formula & experiment & method & remark & result \\
\hline
GaAs$_{1-x}$Sb$_x$ (x = 0.1875)/In$_{0.1875}$Ga$_{0.8125}$As$_{0.75}$Sb$_{0.25}$ heterojunction (substrate: GaAs(001)) & - & HSE06 + spin-orbit coupling & - & E$_c$(In$_{0.1875}$Ga$_{0.8125}$As$_{0.75}$Sb$_{0.25}$) - E$_c$(GaAs$_{0.8125}$Sb$_{0.1875}$) -0.103 eV; E$_v$(GaAs$_{0.8125}$Sb$_{0.1875}$) - E$_v$(In$_{0.1875}$Ga$_{0.8125}$As$_{0.75}$Sb$_{0.25}$) -0.161 eV; theoretical band gap of GaAs$_{0.8125}$Sb$_{0.1875}$ 0.989 eV; theoretical band gap of In$_{0.1875}$Ga$_{0.8125}$As$_{0.75}$Sb$_{0.25}$ 0.726 eV \\
GaAs/AlP heterojunction (substrate: GaAs$_{0.5625}$P$_{0.4375}$(110)) & - & HSE06 + spin-orbit coupling & - & E$_c$(AlP) - E$_c$(GaAs) -0.416 eV; E$_v$(GaAs) - E$_v$(AlP) 1.15 eV; theoretical band gap of GaAs 1.42 eV; theoretical band gap of AlP 2.15 eV \\
GaAs$_{1-x}$Sb$_x$ (x = 0.4375)/GaAs$_{1-x}$Sb$_x$ (x = 0.25) heterojunction (substrate: InP(001)) & - & HSE06 + spin-orbit coupling & - & E$_c$(GaAs$_{0.75}$Sb$_{0.25}$) - E$_c$(GaAs$_{0.5625}$Sb$_{0.4375}$) -0.142 eV; E$_v$(GaAs$_{0.5625}$Sb$_{0.4375}$) - E$_v$(GaAs$_{0.75}$Sb$_{0.25}$) 0.051 eV; theoretical band gap of GaAs$_{0.5625}$Sb$_{0.4375}$ 0.690 eV; theoretical band gap of GaAs$_{0.75}$Sb$_{0.25}$ 0.600 eV \\
β-AlGaO$_3$/β-(Al$_x$Ga$_{1-x}$)$_2$O$_3$ (x = 0.25) heterojunction (substrate: β-Ga$_2$O$_3$(001)) & - & a dielectric-dependent hybrid + spin-orbit coupling & - & E$_c$(β-Al$_{0.5}$Ga$_{1.5}$O$_3$) - E$_c$(β-AlGaO$_3$) -0.494 eV; theoretical band gap of β-AlGaO$_3$ 6.044 eV; theoretical band gap of β-Al$_{0.5}$Ga$_{1.5}$O$_3$ 5.391 eV \\
In$_x$Ga$_{1-x}$As (x = 0.6875)/InAs$_{1-x}$P$_x$ (x = 0.625) heterojunction (substrate: InP(001)) & - & HSE06 + spin-orbit coupling & - & E$_c$(InAs$_{0.375}$P$_{0.625}$) - E$_c$(In$_{0.6875}$Ga$_{0.3125}$As) 0.232 eV; E$_v$(In$_{0.6875}$Ga$_{0.3125}$As) - E$_v$(InAs$_{0.375}$P$_{0.625}$) 0.246 eV; theoretical band gap of In$_{0.6875}$Ga$_{0.3125}$As 0.477 eV; theoretical band gap of InAs$_{0.375}$P$_{0.625}$ 0.956 eV \\
Zn$_x$Cd$_{1-x}$Se (x = 0.3125)/Hg$_{0.125}$Zn$_{0.25}$Cd$_{0.3125}$Mg$_{0.3125}$Se heterojunction (substrate: InP(001)) & - & HSE06 + spin-orbit coupling & - & E$_c$(Hg$_{0.125}$Zn$_{0.25}$Cd$_{0.3125}$Mg$_{0.3125}$Se) - E$_c$(Zn$_{0.3125}$Cd$_{0.6875}$Se) 0.113 eV; E$_v$(Zn$_{0.3125}$Cd$_{0.6875}$Se) - E$_v$(Hg$_{0.125}$Zn$_{0.25}$Cd$_{0.3125}$Mg$_{0.3125}$Se) 0.131 eV; theoretical band gap of Zn$_{0.3125}$Cd$_{0.6875}$Se 1.56 eV; theoretical band gap of Hg$_{0.125}$Zn$_{0.25}$Cd$_{0.3125}$Mg$_{0.3125}$Se 1.80 eV \\
Ge$_{1-x}$Sn$_x$ (x = 0.125)/Si$_{1-x}$Ge$_x$ (x = 0.375) heterojunction (substrate: Ge$_{0.9}$Sn$_{0.1}$(001)) & - & HSE06 + spin-orbit coupling & - & E$_c$(Si$_{0.625}$Ge$_{0.375}$) - E$_c$(Ge$_{0.875}$Sn$_{0.125}$) -0.315 eV; E$_v$(Ge$_{0.875}$Sn$_{0.125}$) - E$_v$(Si$_{0.625}$Ge$_{0.375}$) 0.365 eV; theoretical band gap of Ge$_{0.875}$Sn$_{0.125}$ 0.280 eV; theoretical band gap of Si$_{0.625}$Ge$_{0.375}$ 0.330 eV \\
GaSb/InAs$_{0.0625}$P$_{0.375}$Sb$_{0.5625}$ heterojunction (substrate: GaSb(001)) & - & HSE06 + spin-orbit coupling & - & E$_c$(InAs$_{0.0625}$P$_{0.375}$Sb$_{0.5625}$) - E$_c$(GaSb) -0.435 eV; E$_v$(GaSb) - E$_v$(InAs$_{0.0625}$P$_{0.375}$Sb$_{0.5625}$) 0.166 eV; theoretical band gap of GaSb 0.589 eV; theoretical band gap of InAs$_{0.0625}$P$_{0.375}$Sb$_{0.5625}$ 0.321 eV \\
Ge0.9375Sn0.0625/Hg0.125Mg0.875S0.75Se0.25 on In0.3125Ga0.6875As(110) & - & HSE06 + spin-orbit coupling & this method failed a lab check: barrier for electrons & E$_c$(Hg$_{0.125}$Mg$_{0.875}$S$_{0.75}$Se$_{0.25}$) - E$_c$(Ge$_{0.9375}$Sn$_{0.0625}$) 0.230 eV \\
InAs$_{1-x}$Sb$_x$ (x = 0.0625)/In$_{0.4375}$Al$_{0.5625}$As$_{0.875}$Sb$_{0.125}$ heterojunction (substrate: GaSb(001)) & - & HSE06 + spin-orbit coupling & - & E$_c$(In$_{0.4375}$Al$_{0.5625}$As$_{0.875}$Sb$_{0.125}$) - E$_c$(InAs$_{0.9375}$Sb$_{0.0625}$) 0.669 eV; E$_v$(InAs$_{0.9375}$Sb$_{0.0625}$) - E$_v$(In$_{0.4375}$Al$_{0.5625}$As$_{0.875}$Sb$_{0.125}$) 0.0613 eV; theoretical band gap of InAs$_{0.9375}$Sb$_{0.0625}$ 0.208 eV; theoretical band gap of In$_{0.4375}$Al$_{0.5625}$As$_{0.875}$Sb$_{0.125}$ 0.938 eV \\
In$_{0.1875}$Al$_{0.125}$Ga$_{0.6875}$As/Al$_{0.25}$Ga$_{0.75}$As$_{0.8125}$Sb$_{0.1875}$ heterojunction (substrate: GaAs(001)) & - & HSE06 + spin-orbit coupling & - & E$_c$(Al$_{0.25}$Ga$_{0.75}$As$_{0.8125}$Sb$_{0.1875}$) - E$_c$(In$_{0.1875}$Al$_{0.125}$Ga$_{0.6875}$As) 0.287 eV; E$_v$(In$_{0.1875}$Al$_{0.125}$Ga$_{0.6875}$As) - E$_v$(Al$_{0.25}$Ga$_{0.75}$As$_{0.8125}$Sb$_{0.1875}$) -0.148 eV; theoretical band gap of In$_{0.1875}$Al$_{0.125}$Ga$_{0.6875}$As 1.23 eV; theoretical band gap of Al$_{0.25}$Ga$_{0.75}$As$_{0.8125}$Sb$_{0.1875}$ 1.37 eV \\
In0.25Ga0.75As/Al0.0625Ga0.9375As0.75P0.25 on GaAs(001) & - & HSE06 + spin-orbit coupling & - & E$_c$(Al$_{0.0625}$Ga$_{0.9375}$As$_{0.75}$P$_{0.25}$) - E$_c$(In$_{0.25}$Ga$_{0.75}$As) 0.402 eV; E$_v$(In$_{0.25}$Ga$_{0.75}$As) - E$_v$(Al$_{0.0625}$Ga$_{0.9375}$As$_{0.75}$P$_{0.25}$) 0.216 eV; theoretical band gap of In$_{0.25}$Ga$_{0.75}$As 0.950 eV; theoretical band gap of Al$_{0.0625}$Ga$_{0.9375}$As$_{0.75}$P$_{0.25}$ 1.57 eV \\
In$_x$Ga$_{1-x}$As (x = 0.8125)/In$_{0.6875}$Al$_{0.3125}$As$_{0.75}$Sb$_{0.25}$ heterojunction (substrate: In$_{0.625}$Al$_{0.375}$As(001)) & - & HSE06 + spin-orbit coupling & - & E$_c$(In$_{0.6875}$Al$_{0.3125}$As$_{0.75}$Sb$_{0.25}$) - E$_c$(In$_{0.8125}$Ga$_{0.1875}$As) 0.448 eV; E$_v$(In$_{0.8125}$Ga$_{0.1875}$As) - E$_v$(In$_{0.6875}$Al$_{0.3125}$As$_{0.75}$Sb$_{0.25}$) -0.172 eV; theoretical band gap of In$_{0.8125}$Ga$_{0.1875}$As 0.412 eV; theoretical band gap of In$_{0.6875}$Al$_{0.3125}$As$_{0.75}$Sb$_{0.25}$ 0.688 eV \\
KTaO$_3$/Sr$_x$Pb$_{1-x}$ZrO$_3$ (x = 0.5) heterojunction (substrate: Ba$_{0.5}$Ca$_{0.5}$Zr$_{0.5}$Sn$_{0.5}$O$_3$(001)) & - & a dielectric-dependent hybrid + spin-orbit coupling & this method failed a lab check: barrier for electrons & E$_c$(Sr$_{0.5}$Pb$_{0.5}$ZrO$_3$) - E$_c$(KTaO$_3$) 1.490 eV \\
Ba0.5Sr0.5TiO3/SrTiO3 on Ba0.5Sr0.5TiO3(001) & - & a dielectric-dependent hybrid + spin-orbit coupling & this method failed a lab check: barrier for electrons & E$_c$(SrTiO$_3$) - E$_c$(Ba$_{0.5}$Sr$_{0.5}$TiO$_3$) 0.095 eV \\
In$_{0.125}$Al$_{0.75}$Ga$_{0.125}$N/AlN heterojunction (substrate: AlN(0001)) & - & HSE06 + spin-orbit coupling & - & E$_c$(AlN) - E$_c$(In$_{0.125}$Al$_{0.75}$Ga$_{0.125}$N) 1.03 eV; theoretical band gap of In$_{0.125}$Al$_{0.75}$Ga$_{0.125}$N 4.12 eV; theoretical band gap of AlN 5.64 eV \\
GaAs/AlAs on GaAs0.5625P0.4375(001) & the interface of AlAs with GaAs: valence band offset = 0.55 eV (GaAs's edge is the higher, at Γ point); the interface of GaAs with AlAs: conduction band offset = 0.29 eV (AlAs's edge is the higher, 300 K) & HSE06 + spin-orbit coupling & - & E$_c$(AlAs) - E$_c$(GaAs) -0.182 eV; E$_v$(GaAs) - E$_v$(AlAs) 0.609 eV; theoretical band gap of GaAs 1.40 eV; theoretical band gap of AlAs 1.82 eV \\
In$_{0.25}$Ga$_{0.75}$As$_{0.3125}$Sb$_{0.6875}$/In$_{0.25}$Al$_{0.75}$As$_{0.125}$Sb$_{0.875}$ heterojunction (substrate: InAs(001)) & - & HSE06 + spin-orbit coupling & - & E$_c$(In$_{0.25}$Al$_{0.75}$As$_{0.125}$Sb$_{0.875}$) - E$_c$(In$_{0.25}$Ga$_{0.75}$As$_{0.3125}$Sb$_{0.6875}$) 0.798 eV; E$_v$(In$_{0.25}$Ga$_{0.75}$As$_{0.3125}$Sb$_{0.6875}$) - E$_v$(In$_{0.25}$Al$_{0.75}$As$_{0.125}$Sb$_{0.875}$) 0.202 eV; theoretical band gap of In$_{0.25}$Ga$_{0.75}$As$_{0.3125}$Sb$_{0.6875}$ 0.336 eV; theoretical band gap of In$_{0.25}$Al$_{0.75}$As$_{0.125}$Sb$_{0.875}$ 1.34 eV \\
ZnS$_{0.5}$Se$_{0.25}$Te$_{0.25}$/MgS heterojunction (substrate: GaAs(001)) & - & HSE06 + spin-orbit coupling & - & E$_c$(MgS) - E$_c$(ZnS$_{0.5}$Se$_{0.25}$Te$_{0.25}$) 0.458 eV; E$_v$(ZnS$_{0.5}$Se$_{0.25}$Te$_{0.25}$) - E$_v$(MgS) 1.86 eV; theoretical band gap of ZnS$_{0.5}$Se$_{0.25}$Te$_{0.25}$ 2.22 eV; theoretical band gap of MgS 4.53 eV \\
In0.125Ga0.875As/AlAs on AlAs(001) & - & HSE06 + spin-orbit coupling & - & E$_c$(AlAs) - E$_c$(In$_{0.125}$Ga$_{0.875}$As) 0.283 eV; E$_v$(In$_{0.125}$Ga$_{0.875}$As) - E$_v$(AlAs) 0.630 eV; theoretical band gap of In$_{0.125}$Ga$_{0.875}$As 1.079 eV; theoretical band gap of AlAs 1.992 eV \\
ZnSe/Zn$_{0.5}$Cd$_{0.5}$S$_{0.8125}$Se$_{0.1875}$ heterojunction (substrate: ZnSe(001)) & - & HSE06 + spin-orbit coupling & - & E$_c$(Zn$_{0.5}$Cd$_{0.5}$S$_{0.8125}$Se$_{0.1875}$) - E$_c$(ZnSe) -0.416 eV; E$_v$(ZnSe) - E$_v$(Zn$_{0.5}$Cd$_{0.5}$S$_{0.8125}$Se$_{0.1875}$) 0.469 eV; theoretical band gap of ZnSe 2.323 eV; theoretical band gap of Zn$_{0.5}$Cd$_{0.5}$S$_{0.8125}$Se$_{0.1875}$ 2.376 eV \\
β-(In$_x$Ga$_{1-x}$)$_2$O$_3$ (x = 0.125)/β-(Al$_x$Ga$_{1-x}$)$_2$O$_3$ (x = 0.125) heterojunction (substrate: β-In$_{0.25}$Ga$_{1.75}$O$_3$(001)) & - & a dielectric-dependent hybrid + spin-orbit coupling & - & E$_c$(β-Al$_{0.25}$Ga$_{1.75}$O$_3$) - E$_c$(β-In$_{0.25}$Ga$_{1.75}$O$_3$) 0.282 eV; theoretical band gap of β-In$_{0.25}$Ga$_{1.75}$O$_3$ 4.74 eV; theoretical band gap of β-Al$_{0.25}$Ga$_{1.75}$O$_3$ 4.96 eV \\
AlP$_{1-x}$Sb$_x$ (x = 0.875)/GaSb heterojunction (substrate: InAs(001)) & - & HSE06 + spin-orbit coupling & - & E$_c$(GaSb) - E$_c$(AlP$_{0.125}$Sb$_{0.875}$) -0.277 eV; E$_v$(AlP$_{0.125}$Sb$_{0.875}$) - E$_v$(GaSb) -0.531 eV; theoretical band gap of AlP$_{0.125}$Sb$_{0.875}$ 1.419 eV; theoretical band gap of GaSb 0.610 eV \\
In$_{0.75}$Ga$_{0.25}$As$_{0.5625}$P$_{0.4375}$/In$_{0.375}$Al$_{0.625}$As$_{0.75}$P$_{0.25}$ heterojunction (substrate: InP(001)) & - & HSE06 + spin-orbit coupling & - & E$_c$(In$_{0.375}$Al$_{0.625}$As$_{0.75}$P$_{0.25}$) - E$_c$(In$_{0.75}$Ga$_{0.25}$As$_{0.5625}$P$_{0.4375}$) 0.710 eV; E$_v$(In$_{0.75}$Ga$_{0.25}$As$_{0.5625}$P$_{0.4375}$) - E$_v$(In$_{0.375}$Al$_{0.625}$As$_{0.75}$P$_{0.25}$) 0.147 eV; theoretical band gap of In$_{0.75}$Ga$_{0.25}$As$_{0.5625}$P$_{0.4375}$ 0.894 eV; theoretical band gap of In$_{0.375}$Al$_{0.625}$As$_{0.75}$P$_{0.25}$ 1.75 eV \\
Zn$_x$Cd$_{1-x}$Se (x = 0.875)/Zn$_x$Mg$_{1-x}$Se (x = 0.75) heterojunction (substrate: Zn$_{0.875}$Cd$_{0.125}$Se(001)) & - & HSE06 + spin-orbit coupling & - & E$_c$(Zn$_{0.75}$Mg$_{0.25}$Se) - E$_c$(Zn$_{0.875}$Cd$_{0.125}$Se) 0.178 eV; E$_v$(Zn$_{0.875}$Cd$_{0.125}$Se) - E$_v$(Zn$_{0.75}$Mg$_{0.25}$Se) 0.222 eV; theoretical band gap of Zn$_{0.875}$Cd$_{0.125}$Se 2.14 eV; theoretical band gap of Zn$_{0.75}$Mg$_{0.25}$Se 2.54 eV \\
GaAs$_{1-x}$Sb$_x$ (x = 0.375)/In$_x$Ga$_{1-x}$As (x = 0.8125) heterojunction (substrate: InP(001)) & - & HSE06 + spin-orbit coupling & - & E$_c$(In$_{0.8125}$Ga$_{0.1875}$As) - E$_c$(GaAs$_{0.625}$Sb$_{0.375}$) -0.477 eV; E$_v$(GaAs$_{0.625}$Sb$_{0.375}$) - E$_v$(In$_{0.8125}$Ga$_{0.1875}$As) 0.262 eV; theoretical band gap of GaAs$_{0.625}$Sb$_{0.375}$ 0.637 eV; theoretical band gap of In$_{0.8125}$Ga$_{0.1875}$As 0.421 eV \\
In0.3125Al0.6875P/GaAs0.8125P0.1875 on GaAs(001) & - & HSE06 + spin-orbit coupling & - & E$_c$(GaAs$_{0.8125}$P$_{0.1875}$) - E$_c$(In$_{0.3125}$Al$_{0.6875}$P) 0.102 eV; E$_v$(In$_{0.3125}$Al$_{0.6875}$P) - E$_v$(GaAs$_{0.8125}$P$_{0.1875}$) -0.729 eV; theoretical band gap of In$_{0.3125}$Al$_{0.6875}$P 2.09 eV; theoretical band gap of GaAs$_{0.8125}$P$_{0.1875}$ 1.46 eV \\
GaAs/AlAs$_{1-x}$P$_x$ (x = 0.0625) heterojunction (substrate: GaAs(110)) & - & HSE06 + spin-orbit coupling & - & E$_c$(AlAs$_{0.9375}$P$_{0.0625}$) - E$_c$(GaAs) 0.066 eV; E$_v$(GaAs) - E$_v$(AlAs$_{0.9375}$P$_{0.0625}$) 0.615 eV; theoretical band gap of GaAs 1.304 eV; theoretical band gap of AlAs$_{0.9375}$P$_{0.0625}$ 1.986 eV \\
Ge$_{1-x}$Sn$_x$ (x = 0.09375)/MgS heterojunction (substrate: GaAs(110)) & - & HSE06 + spin-orbit coupling & this method failed a lab check: barrier for electrons & E$_c$(MgS) - E$_c$(Ge$_{0.90625}$Sn$_{0.09375}$) 0.655 eV \\
Hg0.4375Cd0.5625Te/CdTe on CdTe(110) & - & HSE06 + spin-orbit coupling & - & E$_c$(CdTe) - E$_c$(Hg$_{0.4375}$Cd$_{0.5625}$Te) 0.526 eV; E$_v$(Hg$_{0.4375}$Cd$_{0.5625}$Te) - E$_v$(CdTe) 0.224 eV; theoretical band gap of Hg$_{0.4375}$Cd$_{0.5625}$Te 0.517 eV; theoretical band gap of CdTe 1.27 eV \\
KNbO$_3$/PbSnO$_3$ heterojunction (substrate: PbSnO$_3$(001)) & - & a dielectric-dependent hybrid + spin-orbit coupling & this method failed a lab check: barrier for electrons & E$_c$(PbSnO$_3$) - E$_c$(KNbO$_3$) 0.576 eV \\
K$_{0.5}$Na$_{0.5}$Ta$_{0.75}$Sb$_{0.25}$O$_3$/Sr$_{0.5}$Pb$_{0.5}$Hf$_{0.5}$Ge$_{0.5}$O$_3$ heterojunction (substrate: NdGaO$_3$(001)) & - & a dielectric-dependent hybrid + spin-orbit coupling & this method failed a lab check: barrier for electrons & E$_c$(Sr$_{0.5}$Pb$_{0.5}$Hf$_{0.5}$Ge$_{0.5}$O$_3$) - E$_c$(K$_{0.5}$Na$_{0.5}$Ta$_{0.75}$Sb$_{0.25}$O$_3$) 0.916 eV \\